| Crystal | Symmetry | System | lab value | Theory | Remark | Result |
|---|---|---|---|---|---|---|
| Ag2 Cd1 S1 Se3 Sn1 | No. 8 | fluorine at the sulfur position | - | DFT-HSE06 | - | transition level above valence band (+1/0) 0.81 eV; transition level below conduction band (+1/0) 0.01 eV |
| ZnVMoO4 | C2/c | - | - | r2SCAN+U | - | electron effective mass 2.80 m_e |
| Ba2 Eu1 Nb1 O6 | No. 225 | - | - | DFT-r2SCAN | - | other spins edge below the valence band top 0.79 eV; other spins edge above the conduction band bottom 2.32 eV |
| P1 Pd1 Ti1 | No. 189 | - | - | DFT-r2SCAN | - | volume 14 Å³/atom |
| Ge1 N4 Sn1 Zn2 | No. 31 | calculated at 300 K | - | DFT-r2SCAN | - | lattice thermal conductivity 45 W/(m K); isotopically pure lattice thermal conductivity 48 W/(m K); lattice thermal conductivity in 100 nm grains 13 W/(m K); lattice thermal diffusivity 18 mm²/s; isochoric heat capacity 2.47 MJ/(m³ K); heat capacity weighted anharmonic linewidth percent of frequency 0.57 |
| C3 Ir1 N3 Sr3 | No. 176 | (11-20) surface | - | DFT-r2SCAN | - | surface energy 0.6 J/m2 |
| B1 Ir1 N1 Sr1 | No. 129 | (100) surface, film 13.1 angstroms in thickness | - | rMS-RPBEl | - | work function 3.3 eV |
| huntite-type YFe3(BO3)4 | No. 155 | - | - | r2SCAN+U shifted to the HSE06 gap | - | refractive index at 589 nm (across c) 2.00; refractive index at 589 nm (along c) 1.91 |
| TlGaUBr6 | P-31c | - | - | r2SCAN+U | - | volume 39 Å³/atom |
| Cr1 Cu1 Se4 Sn1 | No. 74 | - | - | DFT-r2SCAN | - | electron mass (along c) 0.44 m_e; electron mass (along b) 0.57 m_e; electron mass (along a) 0.60 m_e |
| Br8 Cs6 Ra1 | No. 148 | - | - | r2SCAN+rVV10 | - | electrons per atom (filled shells, Cs 5p) 6.0; band centre from the valence band top (filled shells, Cs 5p) -6.59 eV; electrons per atom (filled shells, Br 4p) 5.8; band centre from the valence band top (filled shells, Br 4p) -0.67 eV |
| C1 Na1 O7 S1 Sb1 | No. 4 | - | - | DFT-r2SCAN | - | mean Bader basin volume (Na) 9.3 Å³; mean Bader basin volume (Sb) 19.6 Å³; mean Bader basin volume (C) 3.5 Å³; mean Bader basin volume (S) 3.6 Å³; mean Bader basin volume (O) 17.0 Å³ |
| Cl7 I1 Mo2 O2 | No. 1 | P = 0.5 GPa | - | DFT-HSE06 | doubtful | hole mass (harmonic mean over directions) 2.571 m_e |
| Ag1 C4 In1 N4 | No. 215 | P = 3 GPa | - | DFT (LDA) | - | static dielectric constant 3 |
| F8 Sn2 Tl1 V1 | No. 2 | - | - | r2SCAN+U | - | electrons per atom (filled shells, Sn 5p) 0.9; band centre from the valence band top (filled shells, Sn 5p) -4.28 eV; electrons per atom (filled shells, V 3d) 2.9; band centre from the valence band top (filled shells, V 3d) -2.24 eV; electrons per atom (filled shells, F 2p) 5.6; band centre from the valence band top (filled shells, F 2p) -4.59 eV |
| scheelite SrWO4 | I41/a | (001) surface, ending in 2 O over SrW, from the bulk band edges | - | DFT-r2SCAN | - | surface ionization energy 7.6 eV |
| Sr2CN2F2 | P-3m1 | +0.5% uniaxial strain along [1-100] | - | DFT-HSE06 | without LO-TO splitting | highest zone-center phonon 2151 cm-1 |
| Bi2 Pd1 Sn3 Sr3 | No. 189 | - | - | r2SCAN+rVV10 | - | states at the Fermi level 0.43 per eV per atom |
| Au1 Hf1 Mo1 Ti1 | No. 129 | - | - | DFT-r2SCAN | - | calculated band gap 0.0 eV |
| Ir7 Mo1 | No. 225 | (211) surface | - | DFT-r2SCAN | - | surface energy 3.0 J/m2 |
| B1 Na2 O3 Tl1 | No. 59 | - | - | r2SCAN + spin-orbit coupling | - | valence spin splitting 0.00 meV; valence spin splitting coefficient α 0.00 eV Å; conduction spin splitting 0.00 meV; conduction spin splitting coefficient α 0.00 eV Å |
| Ag2 Pd7 Y3 | No. 166 | - | - | DFT-r2SCAN | - | plasma frequency 3.06 eV; rms Fermi velocity 4.06 ×10⁵ m/s; resistivity times mean free path 23.1 ×10⁻¹⁶ Ω m²; lowest plasma frequency 2.89 eV; highest plasma frequency 3.37 eV; resistivity times mean free path along best axis 18.9 ×10⁻¹⁶ Ω m² |
| Na8 O14 Ti5 | No. 2 | - | Na8 O14 Ti5 (phase not stated): formation enthalpy -1750 kcal/mol (298 K) | DFT-r2SCAN | - | formation energy -2.8 eV/atom |
| La2AsTe | P4/mmm | (110) surface, 6.3 Å film | - | DFT-PBEsol | - | surface energy 0.6 J/m2 |